Computed values

Formula, Space group, Method, Result
Sb2OF8, P2/c, r2SCAN+SOC, r2SCAN gap with the coupling 3.34 eV
Sr₃NiOs₂O₉, P-3m1, r2SCAN+U, "sizes of spin moments (with spin-orbit coupling, Ni) 1.73 μB; sizes of spin moments (with spin-orbit coupling, Os) 1.13 μB"
L12 Pt₃In, -, r2SCAN meta-GGA, electron phonon coupling lambda 0.43; three lowest branches share of lambda 50 %; superconducting temperature 0.30 K; superconducting temperature anisotropic 0.36 K; superconducting temperature by McMillan's formula 0.34 K; superconducting temperature by Allen and Dynes formula 0.35 K
ordered Mg₁.₅Zn₀.₅Ag₃, P2₁/m, r2SCAN meta-GGA, resistivity times mean free path along worst axis 13.6 ×10⁻¹⁶ Ω m²